compound	theory	remark	result
Ni3Sn4(s)	r²SCAN	-	volume change on forming from the elements -12.47 %; heat of formation -165.48 kJ/mol; energy above competing phases -7.56 kJ/mol; Young's modulus 142.300 GPa; bulk modulus 112.4 GPa; shear modulus 55.2 GPa
AgIn with Pt on 2 of 10 Ag sites	r²SCAN	it fails the test of stability	volume change on forming from the elements -4.16 %; heat of formation -0.112 eV/atom; energy above competing phases 0.10 eV/atom
Cu6Sn5 with Sb on 4 of 10 Sn sites	r²SCAN	-	volume change on forming from the elements -7.89 %; heat of formation -0.00253 eV/atom; energy above competing phases 0.026 eV/atom
doubly substituted Au10In3 (Au → Fe at 4 of 20 Au sites, In → Sb at 2 of 6 In sites)	r²SCAN	it fails the test of stability	volume change on forming from the elements -5.63 %; heat of formation -0.0148 eV/atom; energy above competing phases 0.080 eV/atom
Au3Zn with Ag on 10 of 24 Au sites and Bi on 1 of 8 Zn sites	r²SCAN	it fails the test of stability	volume change on forming from the elements -0.39 %; heat of formation -0.0942 eV/atom; energy above competing phases 0.0199 eV/atom
doubly substituted Au5Sn (Au → Fe at 4 of 20 Au sites, Sn → Bi at 1 of 4 Sn sites)	r²SCAN	it fails the test of stability	volume change on forming from the elements -3.14 %; heat of formation 0.0751 eV/atom; energy above competing phases 0.1233 eV/atom
doubly substituted Ag9In4 (Ag → Au at 7 of 36 Ag sites, In → Pb at 3 of 16 In sites)	r²SCAN	it fails the test of stability	volume change on forming from the elements -5.08 %; heat of formation -0.0690 eV/atom; energy above competing phases 0.051 eV/atom
CuBi(s)	r²SCAN	-	volume change on forming from the elements -6.84 %; heat of formation 16.32 kJ/mol; energy above competing phases 16.32 kJ/mol; Young's modulus 28.600 GPa; bulk modulus 35.7 GPa; shear modulus 10.5 GPa
AgAl with Zn on 2 of 10 Al sites	r²SCAN	-	volume change on forming from the elements -0.187 %; heat of formation -0.0112 eV/atom; energy above competing phases 0.015 eV/atom
Au2Bi	r²SCAN	-	volume change on forming from the elements -10.1 %; heat of formation 5.16 kJ/mol; energy above competing phases 5.1 kJ/mol; Young's modulus 64.0 GPa; bulk modulus 111 GPa; shear modulus 23 GPa
CuGa2 with Ag on 3 of 7 Cu sites and Al on 7 of 14 Ga sites	r²SCAN	it fails the test of stability	volume change on forming from the elements 0.118 %; heat of formation -0.0347 eV/atom; energy above competing phases 0.063 eV/atom
Ga-doped Ag3In (Ga on 2/5 In sites)	r²SCAN	-	volume change on forming from the elements -5.47 %; heat of formation -0.0117 eV/atom; energy above competing phases 0.019 eV/atom
Al-doped AuSn (Al on 1/10 Sn sites)	r²SCAN	-	volume change on forming from the elements 2.42 %; heat of formation -0.1995 eV/atom; energy above competing phases 0.0144 eV/atom
PdAl with Au on 1 of 12 Pd sites and Sn on 2 of 12 Al sites	r²SCAN	-	volume change on forming from the elements -7.96 %; heat of formation -0.7994 eV/atom; energy above competing phases 0.0426 eV/atom
Co-doped Cu3Al (Co on 2/18 Cu sites)	r²SCAN	-	volume change on forming from the elements -4.06 %; heat of formation -0.180 eV/atom; energy above competing phases 0.045 eV/atom
Zn-doped CuGa2 (Zn on 7/14 Ga sites)	r²SCAN	it fails the test of stability	volume change on forming from the elements -3.12 %; heat of formation -0.0306 eV/atom; energy above competing phases 0.066 eV/atom
Ni13In9	r²SCAN	-	volume change on forming from the elements -14.6 %; heat of formation -268 kJ/mol; energy above competing phases 119 kJ/mol
Ag3In(s)	r²SCAN	-	volume change on forming from the elements -6.12 %; heat of formation -15.88 kJ/mol; energy above competing phases 1.72 kJ/mol
Cu9Al4 with Au on 4 of 36 Cu sites and Zn on 6 of 16 Al sites	r²SCAN	-	volume change on forming from the elements -2.64 %; heat of formation -0.183 eV/atom; energy above competing phases 0.013 eV/atom
Cu-doped Ag3Sn (Cu on 5/18 Ag sites)	r²SCAN	it fails the test of stability	volume change on forming from the elements -5.82 %; heat of formation 0.0325 eV/atom; energy above competing phases 0.056 eV/atom
Cu6Sn5 with Co on 5 of 12 Cu sites and Sb on 5 of 10 Sn sites	r²SCAN	-	volume change on forming from the elements -12.9 %; heat of formation -0.0257 eV/atom; energy above competing phases 0.044 eV/atom
AuGa2(s)	r²SCAN	-	volume change on forming from the elements 1.47 %; heat of formation -65.1 kJ/mol; energy above competing phases -23.1 kJ/mol; Young's modulus 52.1 GPa; bulk modulus 87 GPa; shear modulus 19 GPa
CuGa2 with Ni on 1 of 7 Cu sites and Al on 7 of 14 Ga sites	r²SCAN	it fails the test of stability	volume change on forming from the elements -2.97 %; heat of formation -0.151 eV/atom; energy above competing phases 0.055 eV/atom
Ga-doped CuAl (Ga on 5/10 Al sites)	r²SCAN	-	volume change on forming from the elements -5.06 %; heat of formation -0.171 eV/atom; energy above competing phases 0.0046 eV/atom
Ag9In4	r²SCAN	-	volume change on forming from the elements -6.21 %; heat of formation -70.3 kJ/mol; energy above competing phases -18 kJ/mol; Young's modulus 99.8 GPa; bulk modulus 88 GPa; shear modulus 38 GPa
doubly substituted Au9In4 (Au → Pt at 4 of 36 Au sites, In → Zn at 3 of 16 In sites)	r²SCAN	it fails the test of stability	volume change on forming from the elements -5.13 %; heat of formation -0.199 eV/atom; energy above competing phases 0.031 eV/atom
doubly substituted AuSn (Au → Zn at 5 of 10 Au sites, Sn → Ga at 5 of 10 Sn sites)	r²SCAN	it fails the test of stability	volume change on forming from the elements 2.66 %; heat of formation -0.105 eV/atom; energy above competing phases 0.061 eV/atom
PtSb(s)	r²SCAN	-	volume change on forming from the elements -10.9 %; heat of formation -82.8 kJ/mol; energy above competing phases 1.34 kJ/mol; Young's modulus 93.8 GPa; bulk modulus 137 GPa; shear modulus 34 GPa
Pd13Pb9 with Au on 5 of 26 Pd sites and Ga on 5 of 18 Pb sites	r²SCAN	it fails the test of stability	volume change on forming from the elements -8.28 %; heat of formation -0.3090 eV/atom; energy above competing phases 0.0569 eV/atom
AuSn2 with Fe on 4 of 8 Au sites	r²SCAN	it fails the test of stability	volume change on forming from the elements -0.592 %; heat of formation 0.0294 eV/atom; energy above competing phases 0.11 eV/atom
doubly substituted Ag9In4 (Ag → Pt at 14 of 36 Ag sites, In → Sb at 5 of 16 In sites)	r²SCAN	it fails the test of stability	volume change on forming from the elements -7.89 %; heat of formation -0.218 eV/atom; energy above competing phases 0.11 eV/atom
Pt5Al3(s)	r²SCAN	-	volume change on forming from the elements -6.42 %; heat of formation -740.8 kJ/mol; energy above competing phases -2.48 kJ/mol; Young's modulus 196 GPa; bulk modulus 220 GPa; shear modulus 72 GPa